Calculations on Ga4AlPAs4 (space group R3m) with GGA-PBEsol yield a cell volume V (hexagonal axes) of 665.3 Å³ and a number of formula units Z of 3.